Computed values

| compound | space group | case | functional | remark | result |
|---|---|---|---|---|---|
| BaGeO2S | Cmcm | - | r²SCAN | - | avg. Bader charge (Ba) 1.59 e; avg. Bader charge (Ge) 2.22 e; avg. Bader charge (O) -1.32 e; avg. Bader charge (S) -1.18 e |
| MgSrAu2Zn2 | P-3m1 | - | vdW-DF-C09 | - | atomic volume 20.2 Å³/atom |
| Ca2CdSb2 | Pnma | - | r²SCAN | - | density ρ 4.83 g/cm3; ΔE vs. competing phases -41 meV/atom; crystal binding energy relative to isolated atoms 3.03 eV/atom |
| Hf2Co2PdAl5 | P4/mbm | - | r²SCAN | - | magnitude of the Co quadrupole coupling constant 31.3 MHz; position of the highest-frequency peak in the cobalt NQR spectrum 6.66 MHz; electric field gradient (EFG) Vzz at palladium nuclei 1.76 ×10²¹ V/m²; asymmetry parameter η of the Pd EFG tensor 0.00; magnitude of the Pd quadrupole coupling constant 28.0 MHz; position of the highest-frequency peak in the palladium NQR spectrum 8.41 MHz |
| TaW2Ru | Fm-3m | on the lattice of TaW2Ag | OFR2 | - | density of electronic states g(E) within roughly 0.2 eV on either side of the Fermi level 0.868 states/eV per atom |
| ZrHf2TaSi4 | Pmmm | - | r²SCAN | - | density ρ 8.964 g/cm3; average nearest-neighbour interatomic distance 2.669 Å; lattice parameter a 3.805 Å; lattice constant b 4.796 Å; unit-cell parameter c 7.527 Å; average Zr-site bond length (4 nearest neighbors) 2.677 Å |
| SrMg2Cu2Sn2 | R-3m | - | r²SCAN | - | electric field gradient (EFG) Vzz at strontium nuclei -0.38 ×10²¹ V/m²; asymmetry parameter η of the Sr EFG tensor 0.00; magnitude of the Sr quadrupole coupling constant 2.81 MHz; position of the highest-frequency peak in the strontium NQR spectrum 0.468 MHz; electric field gradient (EFG) Vzz at magnesium nuclei 0.57 ×10²¹ V/m²; asymmetry parameter η of the Mg EFG tensor 0.00 |
| ScPd2In4 (1 0 0) surface | P4/mmm | top layer half a plane of PdIn2, then ScPdIn2 | r²SCAN | - | out-of-plane displacement of outer palladium atoms (positive away from the slab centre) -0.55 Å; out-of-plane displacement of outer indium atoms (positive away from the slab centre) 0.00 Å |
| Sr2IrPd3As4 | P-4m2 | - | r²SCAN | - | mean Bader basin volume V_Bader of Sr 17.9 Å3; mean Bader basin volume V_Bader of Ir 22.7 Å3; mean Bader basin volume V_Bader of Pd 19.6 Å3; mean Bader basin volume V_Bader of As 20.0 Å3 |
| KThP3O10 | P212121 | - | HSE | - | calculated bandgap energy 7.23 eV |
| Ca3CuIn3Si2 | P-62m | - | r²SCAN | - | shear modulus G 42.7 GPa; Young modulus 103 GPa; Poisson's coefficient ν 0.21; density ρ 4.81 g/cm3; hydrostatic bulk modulus 58.7 GPa; universal anisotropy index A^U 0.08 |
| InSbS3 | Pnma | indium-on-antimony antisite defect, under the most favorable growth conditions for the defect | r2SCAN+rVV10 with HSE06 band edges | - | formation energy with the Fermi level at midgap 0.72 eV |
| monoclinic ReO2 | P21/c | - | HSE | - | calculated Eg^dir 1.45 eV |
| C54-TiSi2(010)//Si(001) interface, W on Ti site | - | 1.35·10¹⁴ at./cm² | HSE | the contact is strongly strained; an idealized interface; the same calculation in r2SCAN failed its lab check | segregation energy referenced to the C54-TiSi2 interior (negative favours the interface) 0.01 eV |
| Ba3La2Ge2Se4 | R-3m | wavelength: 555, thickness: 200 | PBEsol, from the optical spectrum | - | plasma frequency of the Drude term 2.11 eV |
| PtRh3 | Cmmm | on the lattice of PtPd3 | PET-OMAD-S (machine-learned potential) | without LO-TO splitting | maximum zone-center phonon frequency (no LO-TO splitting) 204 cm⁻¹ |